First-principles data

[r²SCAN] orthorhombic La-Pt-Ga compound LaPt₂Ga₅ (#71): elastic constant C44 = 41.8 GPa, elastic constant C55 = 42.2 GPa, elastic constant C66 = 56.5 GPa